DFT results

MnAl (space group P4/mmm) by PBE (remark: other calculations of this phase find no net moment) -> total magnetic moment 2.33 μB per formula unit